DFT results

Calculations on Sr2CoSbO6 in C2/m with PBE yield a net magnetic moment of 0.00 μB per formula unit.
Calculations on EuIO₄Y₂ in P4/mmm, no. 123 with HSE06 (remark: another spin order may be lower) yield a net moment per formula unit of 6.0 μB.
Calculations on KBa7Sr8O16 in C2/m with r2SCAN0 (remark: the magnetic order is undecided) yield a magnetic moment per formula unit of 1.00 μB.
Calculations on AlHgInS₄ in I4̄, no. 82 with HSE06+D3 yield a total magnetic moment of 0.00 μB/formula unit.
With r2SCAN+U, we obtain for LiMo₂O₄ in Imma, no. 74 a magnetic moment of 0.00 μB per formula unit.
With r2SCAN, we obtain for C₂MoTh in Pnma, no. 62 a net moment per formula unit of 0.00 μB.
Calculations on Br₂InTl in Pmmn, no. 59 with r2SCAN+rVV10 yield a magnetic moment of 0.00 μB per formula unit.
Calculations on STl in Pnma, no. 62 with r2SCAN+rVV10 yield a total spin moment of 0.00 μB per formula unit.
With r2SCAN, we obtain for B₂BaO₆Th in R3̄, no. 148 a total spin moment of 0.00 μB per formula unit.
With rev-vdW-DF2, we obtain for chalcopyrite AgFeSe2 in I-42d (remark: in its own antiferromagnetic order) a net magnetic moment of 0.00 μB per formula unit.
Calculations on ErGa2 in P6/mmm with r2SCAN (remark: 4f moments left out) yield a net moment of 0.00 μB/formula unit.
Calculations on MnSi2 in I4/mmm with HSE12s (remark: other calculations of this phase find no net moment) yield a net magnetic moment of 1.85 μB/formula unit.
Calculations on Ba₂Ga₂MnO₆ in R3̄m, no. 166 with PBEsol (remark: another spin order may be lower) yield a magnetic moment per formula unit of 3.00 μB.
Calculations on CoIr₃Ni in Cm, no. 8 with PBEsol (remark: another spin order may be lower) yield a total spin moment per formula unit of 1.35 μB.
With PBEsol, we obtain for InNi₂Zr₂ in P4/mbm, no. 127 a total magnetic moment per formula unit of 0.00 μB.
Calculations on Au₆Cs₈Na in R3̄, no. 148 with r2SCAN yield a total spin moment of 0.00 μB per formula unit.
With HSE06, we obtain for As₃Cd₂PSi₂ in C2, no. 5 a magnetic moment of 0.00 μB per formula unit.
With r2SCAN, we obtain for BaFeSO6 in P312 (remark: another spin order may be lower) a total spin moment of 2.00 μB/formula unit.
With r2SCAN, we obtain for AlCo₆Fe₅ in Immm, no. 71 a magnetic moment of 24.80 μB per formula unit.
Calculations on Ba₂Fe₃O₈Y in P4/mmm, no. 123 with r2SCAN+U yield a total magnetization of 0.00 μB per formula unit.
Calculations on CsO₆W₂ in Fd3̄m, no. 227 with r2SCAN+rVV10 yield a total magnetic moment of 1.00 μB per formula unit.
With LDA, we obtain for FeGa2Al6 in P-62m a total magnetic moment of 0.32 μB/formula unit.
With r2SCAN+rVV10, we obtain for CuZn3InS5 in C2221 a net magnetic moment of 0.00 μB/formula unit.
Calculations on D03 Fe3Ga in Fm-3m with r2SCAN yield a total spin moment per formula unit of 7.24 μB.